Cs2Nd2PaSe6 [C2/m]
functional: r2SCAN+rVV10
dNN(Pa–Se): 2.87 Å
dNN(Nd–Se): 2.96 Å
dNN(Cs–Se): 3.61 Å

ScZrInGa [P4mm]
functional: r²SCAN
dNN(Sc–Ga): 2.91 Å
dNN(Zr–Ga): 2.94 Å
shortest In–In bond length: 3.09 Å

Sr2MnIr3Ge4 [P-4m2]
functional: r²SCAN
dNN(Ir–Ge): 2.49 Å
dNN(Mn–Ge): 2.55 Å
dNN(Sr–Ge): 3.28 Å

Sr2TiSi2O8 [P4bm]
functional: r²SCAN
dNN(Si–O): 1.59 Å
dNN(Ti–O): 1.69 Å
dNN(Sr–O): 2.60 Å